Simulation summary

crystal  space group  method  reflectance at a wavelength of 450 nm [%]  reflectance at a wavelength of 550 nm [%]  reflectance at a wavelength of 633 nm [%]  reflectance at a wavelength of 650 nm [%]
ZrNi$_4$Sn  F$\bar{4}$3m  r2SCAN  61  59  57  57
B2 CoAl  -  r2SCAN  40  50  51  51
HgInF  P4/nmm  r2SCAN  54  44  44  44
CaLaPtAu  F-43m  r2SCAN  38  45  43  43
Ca$_2$RuZn$_6$  P$\bar{3}$m1  r2SCAN  65  64  65  65
SrIrZnGa  R3m  r2SCAN  51  53  58  59
ScNb$_5$  Cmmm  r2SCAN  52  54  61  63
BaMgPd$_2$  R$\bar{3}$m  r2SCAN  42  42  45  47
Pd$_3$PtAl$_3$Ge  R3  r2SCAN  49  55  57  56
Hf$_3$RuAl$_3$Ge$_2$  P$\bar{6}$2m  r2SCAN  50  51  54  54
DyNiGa4  Cmcm  r2SCAN  60  59  61  61
Sc$_2$NbNi$_9$  P4/mmm  r2SCAN  62  63  63  64
Cu$_2$PdSnSe$_4$  I$\bar{4}$2m  r2SCAN  23  22  29  32
LaAu$_6$In  Pmm2  r2SCAN  51  65  71  72
TiTaB  Cmcm  r2SCAN  47  44  46  48
Zr$_3$Zn$_3$Al$_2$  Cmcm  r2SCAN  41  47  53  55